DFT results

r²SCAN run on Mg₅Au₃Sn (P6₃/mcm) finished: CIELAB lightness = 92, CIELAB a* (+ red, − green) = 0.00, b* = 3, CIE 1976 a,b chroma = 3